Computed values

Within DFT-r2SCAN, MgNi4Au intermetallic (space group F-43m) is found to have a magnetisation μ_0M of 0.27 T and a spin polarization P at the Fermi energy of -48 %. Within r2SCAN+rVV10, NbP2Se6 (space group P1) is found to have a magnetisation μ_0M of 0.050 T. Within DFT-r2SCAN, Ba5Sr intermetallic (space group Cm) is found to have a magnetisation μ_0M of 0.004 T. cesium actinium plutonium sulfide (Cs3Ac3PuS8) (space group R-3m) was studied in r2SCAN+rVV10, where its magnetisation μ_0M equals 0.087 T. Within r2SCAN+rVV10, NaCaPuBr6 (space group P-31c) is found to have a magnetisation μ_0M of 0.20 T. Within DFT-r2SCAN, LaV4Fe8 intermetallic (space group I4/mmm) is found to have a magnetisation μ_0M of 0.70 T and a spin polarization P at the Fermi energy of 41 %. MoV2SiO6 (space group P1) was studied in r2SCAN+U, where its magnetisation μ_0M equals 0.23 T. Within r2SCAN+U, CsLiPuBr6 (space group P-31c) is found to have a magnetisation μ_0M of 0.13 T.